Task: estimate the SevenNet-l3i5 (machine-learned potential) result for AlCuRu2 in I-4m2.
Answer: polycrystalline shear modulus in the Voigt-Reuss-Hill approximation 33.53 GPa, E_Hill 95.43 GPa, elastic stiffness coefficient c11 228.3 GPa, elastic stiffness coefficient c12 203.5 GPa, elastic stiffness coefficient c13 186.3 GPa and elastic stiffness coefficient c33 256.8 GPa

Q: What does the study of a defect (r²SCAN, against HSE06's band edges) give for Ca on the Na site in AlNaS2 in R-3m?
A: The defect formation energy E_f (E_F at midgap, most favorable chemical potentials) is 0.18 eV.

Task: estimate the r2SCAN meta-GGA result for Ag2InSr2 in P4/mbm.
Answer: total magnetic moment per atom 0.00 μB per atom

Q: What does GGA-PBEsol give for NVZr in P4/nmm (constrained to the TaVN lattice)?
A: The ρ_ph(300 K) in the ab plane is 12.46 uOhm cm, the 300 K lattice-scattering resistivity along c is 22.78 uOhm cm, the electron-phonon coupling parameter is 0.382 and the conduction-electron mean free path at 300 K is 7.732 nm.

Q: What does r2SCAN meta-GGA give for CaCuAs in P63/mmc?
A: The E_form is -0.95 eV atom⁻¹.

Task: estimate the r²SCAN with independent particles and HSE06's gap result for AsB3S3Se3 in Pa-3 (gap: HSE06, wavelength: 589, thickness: 500).
Answer: spread in the absorption edge across light polarizations 0.00 eV, linear absorption coefficient at a wavelength of 589 nm 0.00 per μm, photovoltaic efficiency limit for an absorber thickness of 500 nm 1.8 %, electronic contribution to the relative permittivity at the independent-particle level 4.59 and reciprocal dispersive power 11.6

Task: estimate the r2SCAN meta-GGA result for Lu2Cu3In in P63/mmc.
Answer: volume per atom 17.8 Å³/atom

Task: estimate the r²SCAN, quasi-harmonic to first order result for skutterudite LaOs4P12.
Answer: r2SCAN-calculated average linear thermal expansivity at T = 300 K 6.3 ppm/°C, mean α_L (r²SCAN, 300–1000 K) 7.2 ppm/°C, Grüneisen γ (300 K, r²SCAN) 1.52 and r2SCAN thermal pressure coefficient at 300 K 3.41 MPa/K

Task: estimate the r2SCAN meta-GGA result for BiF7Pb2 in Imm2.
Answer: volume per atom 15.2 Å³/atom

Q: What does DFT-LDA give for HfRh3 in Pm-3m?
A: The calculated energy band gap is 0.00 eV.
When it is measured, the band gap is 0 eV (Cu3Au type, a metal, no gap).

Task: estimate the GGA-PBEsol result for InP (at 3 GPa).
Answer: a 5.795 angstrom, calculated density 4.977 g cm⁻³, average nearest-neighbor distance ⟨d_NN⟩ 2.509 angstrom, shortest P–neighbor distance in the first coordination shell 2.509 angstrom, longest P bond length in the first coordination shell 2.509 angstrom and volumetric change -3.978 %
Measurements on InP (F-43m) at ambient pressure find a = 5.87 Å (300 K) and a density of 4.78 g/cm³ (single crystal, 298 K).

Task: estimate the MACE-MPA-0+D3(BJ) (machine-learned potential) result for ordered Mg0.5Zn0.5Te in P-4m2 (-4.5% (001) biaxial strain, out-of-plane dimension fixed).
Answer: strain energy 42.12 meV atom⁻¹ and mean in-plane normal stress in the tension-positive convention -5.283 GPa